DFT-PBE run on Ga2Al2AsSb3 (No. 6) finished: volume of the unit cell = 231.4 Å³, number of formula units Z = 1
rigid-ion Morse (force field) run on MgZnO2 (No. 156) finished: volume of the unit cell = 47.37 Å³, number of atoms in the cell = 4
vdW-DF run on MgTiAgIn (No. 99) finished: volume of the unit cell (4 atoms) = 80.91 Å³, volume per atom = 20.23 Å³
DFT (r2SCAN) run on La3AlC (No. 74) finished: volume of the unit cell (Z = 4) = 565.6 Å³